Simulation summary

melt-quenched amorphous Na2Si2O5, antimony replacing silicon, site-to-site average
functional: r²SCAN
remark: the same calculation in HSE06 failed its lab check; a learned potential made the glass
(+1/0) charge transition level above the VBM: 1.57 eV
acceptor ionization energy (0/-1): 1.43 eV
(+1/-1) charge transition level above the VBM: 1.50 eV